{"formula": "MoZrO4", "sg": "P2/c, monoclinic", "xc": "r²SCAN+rVV10", "net moment per formula unit [μB]": 2.00}